Computed values

compound; space group; method; result
manganese dinitrate (Mn(NO3)2); #205; r²SCAN+U; "mean onsite force constant of the manganese atoms 111 N/m; mean onsite force constant of the nitrogen atoms 956 N/m; mean onsite force constant of the oxygen atoms 392 N/m"
DyCoO3; Pnma; r²SCAN+U; "mean onsite force constant of the dysprosium atoms 248 N/m; mean onsite force constant of the cobalt atoms 431 N/m; mean onsite force constant of the oxygen atoms 229 N/m"
CuGeMnS4; #74; r2SCAN meta-GGA; "mean onsite force constant of the copper atoms 76 N/m; mean onsite force constant of the manganese atoms 151 N/m; mean onsite force constant of the germanium atoms 124 N/m; mean onsite force constant of the sulfur atoms 124 N/m"
Ba2Li3N4Ta; #15; r2SCAN meta-GGA; "mean onsite force constant of the lithium atoms 69 N/m; mean onsite force constant of the barium atoms 94 N/m; mean onsite force constant of the tantalum atoms 656 N/m; mean onsite force constant of the nitrogen atoms 188 N/m"